Simulation summary

DFT (r2SCAN) gives Al3GaO10Si2 [Pnn2] a cell volume of 349.5 Å³ and a number of formula units Z of 2.